{"compound": "Ta5Mo2", "space_group": "No. 12", "method": "r²SCAN", "absorption of a small sphere in water (400 to 700 nm) [μm²/μm³]": 13, "absorption of a small sphere in water (700 to 1350 nm) [μm²/μm³]": 4.9}